Computed values

Calculations on hexagonal Mg2Ni (P6222) with r²SCAN yield a volume of the unit cell of 299.8 Å³ and a number of atoms in the cell of 18.

With GGA-PBE, we obtain for Mn3SnO (manganese tin oxide) (P-4m2) a cell volume V of 72.94 Å³ and a number of formula units Z of 1.

Calculations on ordered Sn0.375Ge0.25Si0.375 (Cm) with r2SCAN+rVV10 yield a cell volume (16 atoms) of 412.2 Å³ and a volume per atom of 25.76 Å³.

Calculations on NiRhAl2 (Imm2) with MS-PBEl yield a unit cell volume (Z = 2) of 105.8 Å³.

Calculations on KInGe2O6 (C2/c) with r²SCAN yield a volume of the conventional unit cell (40 atoms) of 536.6 Å³ and a volume per atom of 13.42 Å³.

With MACE-MPA-0 (machine-learned potential), we obtain for Ag2FeSnS4 (silver iron tin sulfide) (Fmm2) a volume of the conventional unit cell (Z = 4) of 740.7 Å³.

With r²SCAN, we obtain for Ti2V2O7 (titanium vanadium oxide) (P-1) a conventional cell volume (22 atoms) of 228.1 Å³.

Calculations on LiCuTa2O6 (lithium copper tantalum oxide) (R32) with MACE-MPA-0 (machine-learned potential) yield a conventional cell volume (hexagonal axes, Z = 3) of 336.6 Å³ and a volume per atom of 11.22 Å³.

With GGA-PBE, we obtain for LiTi2O3 (lithium titanium oxide) (P-3m1) a volume of the conventional unit cell (6 atoms) of 57.07 Å³ and a volume per atom of 9.512 Å³.

Calculations on intermetallic Zr2PdAl3 (R-3m) with PET-OMat-S (machine-learned potential) yield a volume of the unit cell (hexagonal axes) of 315.1 Å³ and a number of atoms in the cell of 18.

Calculations on InHf2GeTe2 (P63/mmc) with r2SCAN+rVV10 yield a unit-cell volume (Z = 2) of 336.4 Å³.

With r2SCAN+rVV10, we obtain for CsNb3O6 (R-3c) a cell volume V (hexagonal axes, Z = 6) of 1013 Å³.